At the r2SCAN+rVV10 level, AgSiTe2 [P-1] shows a volume of the unit cell (8 atoms) of 249.4 Å³.

According to r2SCAN meta-GGA, OsReSi<sub>3</sub>WZr<sub>3</sub> [Pm, #6] has a unit cell volume of 145.3 Å³ and a number of formula units Z of 1.